PET-OMAD-S (machine-learned potential) predicts that cubic Rb3Sb (space group Fm-3m) has a volume of the conventional unit cell (Z = 4) of 669.8 Å³.
r2SCAN gives monoclinic Hf3N2Ti (space group No. 12) a conventional cell volume of 354.0 Å³, a number of formula units Z of 4 and a volume per atom of 14.75 Å³.
r2SCAN gives trigonal AgB2CuF8 (space group No. 164) a volume of the conventional unit cell of 158.4 Å³, a number of atoms in the cell of 12 and a volume per atom of 13.20 Å³.
HSEsol predicts that triclinic Ga2GeSe6Sr (space group No. 1) has a unit cell volume (Z = 1) of 261.6 Å³.
MACE-MPA-0 (machine-learned potential) gives Mg2PbSiP4 (space group I-4) a volume of the unit cell (Z = 2) of 386.4 Å³.
HSE06 predicts that trigonal As2Ga6N3P (space group No. 157) has a unit cell volume of 196.0 Å³ and a number of formula units Z of 1.
r2SCAN gives monoclinic Ag2Hg2S4SiTe (space group No. 4) a cell volume (20 atoms) of 491.8 Å³.
PBE0 predicts that hexagonal AgF6LuPb (space group No. 174) has a unit-cell volume of 124.0 Å³ and a number of atoms in the cell of 9.
r2SCAN predicts that monoclinic AgNa2PaS4 (space group No. 10) has a unit-cell volume of 176.6 Å³ and a number of formula units Z of 1.
r2SCAN+rVV10 gives triclinic ordered TiPtSe1.5S0.5Te2 (space group No. 1) a cell volume V (12 atoms) of 288.1 Å³.
SevenNet-l3i5 (machine-learned potential) predicts that ZnSe (space group C222) has a unit cell volume (12 atoms) of 258.3 Å³.
PBE gives zircon-type BiO4V a cell volume V of 354.1 Å³ and a number of formula units Z of 4.
r2SCAN+rVV10 gives monoclinic Ge2SbTe4 (space group No. 12) a unit cell volume (Z = 2) of 421.8 Å³ and a volume per atom of 30.13 Å³.
r2SCAN predicts that R-phase BiFeO3 has a unit cell volume (hexagonal axes, Z = 6) of 373.6 Å³ and a volume per atom of 12.45 Å³.
r2SCAN gives orthorhombic NiPtW2 (space group No. 47) a cell volume (Z = 1) of 57.34 Å³ and a volume per atom of 14.34 Å³.
PET-OMat-S (machine-learned potential) gives tetragonal CrMn4Nb5 (space group No. 123) a unit cell volume of 145.9 Å³ and a number of formula units Z of 1.
r2SCAN predicts that monoclinic Bi2CaS6Zr (space group No. 12) has a volume of the conventional unit cell of 536.8 Å³, a number of formula units Z of 2 and a volume per atom of 26.84 Å³.
r2SCAN gives tetragonal CoHfNiSi2 (space group No. 129) a cell volume (10 atoms) of 131.7 Å³ and a volume per atom of 13.17 Å³.
PET-OMAD-S+D3(BJ) (machine-learned potential) gives tetragonal BiBrO (space group No. 129) (remark: doubtful: it relaxed to a cell whose proportions differ from the given one's by over 8%) a volume of the conventional unit cell (Z = 2) of 116.2 Å³.
SevenNet-l3i5 (machine-learned potential) predicts that monoclinic Ir2NiPtSi4 (space group No. 6) has a unit cell volume of 114.0 Å³ and a number of atoms in the cell of 8.
r2SCAN gives tetragonal AgAlTe4Ti (space group No. 82) a unit cell volume (14 atoms) of 461.7 Å³.
r2SCAN gives SrCaAg2O4 (space group C2/c) a unit cell volume (32 atoms) of 461.6 Å³.
PBE predicts that MnRh4Ga3 (space group Im-3m) has a unit cell volume (Z = 2) of 223.0 Å³.
PBEsol predicts that cubic InIrLi2 (space group No. 216) has a unit cell volume of 242.2 Å³ and a number of formula units Z of 4.
r2SCAN gives tetragonal Pt4ScZn3 (space group No. 123) a unit cell volume of 119.0 Å³, a number of atoms in the cell of 8 and a volume per atom of 14.88 Å³.
PET-MAD-S 1.6 (machine-learned potential) predicts that In2GaAlSe4 (space group C2) has a unit-cell volume of 449.6 Å³ and a number of atoms in the cell of 16.
PET-MAD-S 1.6 (machine-learned potential) gives triclinic MgSSeZn (space group No. 1) a cell volume of 178.4 Å³, a number of formula units Z of 2 and a volume per atom of 22.30 Å³.
SevenNet-l3i5 (machine-learned potential) gives cubic HfIrNbTa (space group No. 216) a cell volume of 282.5 Å³ and a number of formula units Z of 4.
HSE06 gives orthorhombic Ag5Au3Sn (space group No. 44) a volume of the unit cell (Z = 2) of 327.5 Å³ and a volume per atom of 18.19 Å³.
r2SCAN predicts that orthorhombic C3Hf2In3O2Sc7Sr2 (space group No. 25) has a volume of the unit cell (Z = 1) of 368.2 Å³.
r2SCAN gives trigonal C2NSc2Ta (space group No. 164) a unit-cell volume (6 atoms) of 69.60 Å³.
r2SCAN+rVV10 gives monoclinic C16H12N2O (space group No. 4) a cell volume V (62 atoms) of 544.4 Å³.